With PET-OMat-S (machine-learned potential), we obtain for half-Heusler TaPtGa a unit-cell volume of 222.7 Å³ and a number of atoms in the cell of 12.

Calculations on HfPt12In3 (P4/mmm) with r²SCAN yield a unit-cell volume of 258.4 Å³ and a number of formula units Z of 1.

With SG4, we obtain for Ba4Ag (Pm-3m) a unit-cell volume of 277.5 Å³ and a number of formula units Z of 1.

Calculations on Ba2YNbO6 (Fm-3m) with MACE-MPA-0 (machine-learned potential) yield a unit-cell volume of 626.9 Å³ and a number of formula units Z of 4.

Calculations on Ba3Y4O9 (R-3) with MACE-MPA-0+D3(BJ) (machine-learned potential) yield a unit-cell volume (hexagonal axes, Z = 3) of 829.5 Å³.

With PBEsol, we obtain for B2 ScPt a unit-cell volume of 34.64 Å³, a number of atoms in the cell of 2 and a volume per atom of 17.32 Å³.

Calculations on YCu2Se3 (C2/m) with r²SCAN yield a unit-cell volume of 552.2 Å³ and a number of atoms in the cell of 24.

Calculations on Sb2O5 (antimonic oxide) (Cmmm) with MACE-MPA-0 (machine-learned potential) yield a unit-cell volume (Z = 2) of 198.9 Å³.

With MACE-MPA-0+D3(BJ) (machine-learned potential), we obtain for Ga2GeSiO7 (Cm) a unit-cell volume of 241.4 Å³ and a number of atoms in the cell of 22.

With HSE06+D3, we obtain for CaSeS (Cmcm) a unit-cell volume of 302.3 Å³, a number of atoms in the cell of 12 and a volume per atom of 25.19 Å³.

With r²SCAN, we obtain for Hf3SnS8 (P2) a unit-cell volume of 265.0 Å³ and a number of formula units Z of 1.

Calculations on hexagonal Laves phase YOs2 with PET-OMAD-S (machine-learned potential) yield a unit-cell volume (12 atoms) of 210.2 Å³.